Simulation summary

According to r2SCAN, CaMo₂Si₂C [No. 123] has a plasma frequency ω_p of 3.65 eV, an rms Fermi velocity ⟨v_F²⟩^(1/2) of 4.39 ×10⁵ m/s, a ρ_0 × λ of 17.4 ×10⁻¹⁶ Ω m², a minimum unscreened plasma frequency of 2.63 eV, a max. plasma freq. of 4.06 eV and a ρλ along the most favorable axis of 13.8 ×10⁻¹⁶ Ω m².
At the r2SCAN level, LaCoHf₂N₄ [No. 63] shows a plasma frequency ω_p of 2.20 eV, an rms Fermi velocity ⟨v_F²⟩^(1/2) of 3.20 ×10⁵ m/s, a ρ_0 × λ of 34.7 ×10⁻¹⁶ Ω m², a minimum unscreened plasma frequency of 1.92 eV, a max. plasma freq. of 2.51 eV and a ρλ along the most favorable axis of 26.2 ×10⁻¹⁶ Ω m².
According to r2SCAN, YPd₅As [No. 123] has a plasma frequency ω_p of 3.20 eV, an rms Fermi velocity ⟨v_F²⟩^(1/2) of 4.75 ×10⁵ m/s, a ρ_0 × λ of 26.1 ×10⁻¹⁶ Ω m², a minimum unscreened plasma frequency of 3.08 eV, a max. plasma freq. of 3.42 eV and a ρλ along the most favorable axis of 25.4 ×10⁻¹⁶ Ω m².
According to r2SCAN, YAlGe [No. 187] has a plasma frequency ω_p of 2.31 eV, an rms Fermi velocity ⟨v_F²⟩^(1/2) of 5.20 ×10⁵ m/s and a ρ_0 × λ of 50.8 ×10⁻¹⁶ Ω m².
According to r2SCAN, NiCo₂Te₄ [No. 12] has a plasma frequency ω_p of 2.69 eV, an rms Fermi velocity ⟨v_F²⟩^(1/2) of 3.88 ×10⁵ m/s, a ρ_0 × λ of 28.3 ×10⁻¹⁶ Ω m², a minimum unscreened plasma frequency of 1.99 eV, a max. plasma freq. of 3.39 eV and a ρλ along the most favorable axis of 18.6 ×10⁻¹⁶ Ω m².
According to r2SCAN, Heusler CeAu₂In has a plasma frequency ω_p of 4.54 eV, an rms Fermi velocity ⟨v_F²⟩^(1/2) of 5.72 ×10⁵ m/s and a ρ_0 × λ of 14.2 ×10⁻¹⁶ Ω m².
According to r2SCAN, Ti₄Ta₂C₃As₃ [No. 15] has a plasma frequency ω_p of 3.02 eV, an rms Fermi velocity ⟨v_F²⟩^(1/2) of 3.74 ×10⁵ m/s, a ρ_0 × λ of 20.8 ×10⁻¹⁶ Ω m², a minimum unscreened plasma frequency of 2.55 eV, a max. plasma freq. of 3.24 eV and a ρλ along the most favorable axis of 17.5 ×10⁻¹⁶ Ω m².
At the r2SCAN level, LiRuIn₂ [No. 225] shows a plasma frequency ω_p of 6.08 eV, an rms Fermi velocity ⟨v_F²⟩^(1/2) of 7.01 ×10⁵ m/s and a ρ_0 × λ of 9.81 ×10⁻¹⁶ Ω m².
At the r2SCAN level, Sc₄NiRh₂Zn [No. 166] shows a plasma frequency ω_p of 4.93 eV, an rms Fermi velocity ⟨v_F²⟩^(1/2) of 5.32 ×10⁵ m/s, a ρ_0 × λ of 11.4 ×10⁻¹⁶ Ω m², a minimum unscreened plasma frequency of 4.78 eV, a max. plasma freq. of 5.00 eV and a ρλ along the most favorable axis of 11.2 ×10⁻¹⁶ Ω m².
At the r2SCAN+rVV10 level, SrPdBi₂ [No. 63] shows a plasma frequency ω_p of 3.97 eV, an rms Fermi velocity ⟨v_F²⟩^(1/2) of 6.98 ×10⁵ m/s, a ρ_0 × λ of 23.1 ×10⁻¹⁶ Ω m², a minimum unscreened plasma frequency of 2.38 eV, a max. plasma freq. of 5.05 eV and a ρλ along the most favorable axis of 15.3 ×10⁻¹⁶ Ω m².
At the r2SCAN level, LaYNi₂Ge₂ [No. 164] shows a plasma frequency ω_p of 4.08 eV, an rms Fermi velocity ⟨v_F²⟩^(1/2) of 3.75 ×10⁵ m/s, a ρ_0 × λ of 12.8 ×10⁻¹⁶ Ω m², a minimum unscreened plasma frequency of 2.96 eV, a max. plasma freq. of 4.54 eV and a ρλ along the most favorable axis of 11.6 ×10⁻¹⁶ Ω m².
According to r2SCAN+rVV10, Sr₈As₅Te [No. 82] has a plasma frequency ω_p of 1.45 eV, an rms Fermi velocity ⟨v_F²⟩^(1/2) of 2.12 ×10⁵ m/s, a ρ_0 × λ of 53.9 ×10⁻¹⁶ Ω m², a minimum unscreened plasma frequency of 1.45 eV, a max. plasma freq. of 1.46 eV and a ρλ along the most favorable axis of 52.3 ×10⁻¹⁶ Ω m².
At the r2SCAN level, Sc₃Pt₄Al₇ [No. 12] shows a plasma frequency ω_p of 3.68 eV, an rms Fermi velocity ⟨v_F²⟩^(1/2) of 4.50 ×10⁵ m/s, a ρ_0 × λ of 17.4 ×10⁻¹⁶ Ω m², a minimum unscreened plasma frequency of 2.40 eV, a max. plasma freq. of 4.88 eV and a ρλ along the most favorable axis of 10.2 ×10⁻¹⁶ Ω m².
According to r2SCAN, Ba₂EuReO₆ [No. 87] has a plasma frequency ω_p of 1.42 eV, an rms Fermi velocity ⟨v_F²⟩^(1/2) of 1.58 ×10⁵ m/s, a ρ_0 × λ of 40.3 ×10⁻¹⁶ Ω m², a minimum unscreened plasma frequency of 1.34 eV, a max. plasma freq. of 1.57 eV and a ρλ along the most favorable axis of 31.5 ×10⁻¹⁶ Ω m².
At the r2SCAN+U level, Bi₂ZnFeO₆ [No. 99] shows a plasma frequency ω_p of 0.45 eV, an rms Fermi velocity ⟨v_F²⟩^(1/2) of 1.27 ×10⁵ m/s, a ρ_0 × λ of 339 ×10⁻¹⁶ Ω m², a minimum unscreened plasma frequency of 0.04 eV, a max. plasma freq. of 0.55 eV and a ρλ along the most favorable axis of 227 ×10⁻¹⁶ Ω m².
According to r2SCAN, LaPt₂Au₁₀ [No. 69] has a plasma frequency ω_p of 4.53 eV, an rms Fermi velocity ⟨v_F²⟩^(1/2) of 6.71 ×10⁵ m/s, a ρ_0 × λ of 17.2 ×10⁻¹⁶ Ω m², a minimum unscreened plasma frequency of 3.55 eV, a max. plasma freq. of 5.23 eV and a ρλ along the most favorable axis of 13.2 ×10⁻¹⁶ Ω m².